DFT results

Compound; Space group; Theory; Result
Cs2MoI2Cl4; I4/mmm; r2SCAN+U+rVV10; sizes of spin moments (with spin-orbit coupling, Mo) 1.44 μB
Li4GaOsO6; C2; r2SCAN; sizes of spin moments (with spin-orbit coupling, Os) 1.34 μB
K3NaOs2O9; P63/mmc; r2SCAN; sizes of spin moments (with spin-orbit coupling, Os) 0.33 μB
ordered Hf0.5Zr0.5V2; F222; r2SCAN; sizes of spin moments (with spin-orbit coupling, V) 1.17 μB
Zr2RhPt9; P4/mmm; r2SCAN; sizes of spin moments (with spin-orbit coupling, Rh) 1.00 μB
Fr3Am(PO4)2; P-3m1; r2SCAN; sizes of spin moments (with spin-orbit coupling, Am) 5.27 μB
PaSn2Se4; Pbam; r2SCAN+rVV10; sizes of spin moments (with spin-orbit coupling, Pa) 0.88 μB
CuNiPtO4; Imma; r2SCAN+U; "sizes of spin moments (with spin-orbit coupling, Cu) 0.47 μB; sizes of spin moments (with spin-orbit coupling, Ni) 1.57 μB; net spin moment (with spin-orbit coupling) 1.01 μB per formula unit"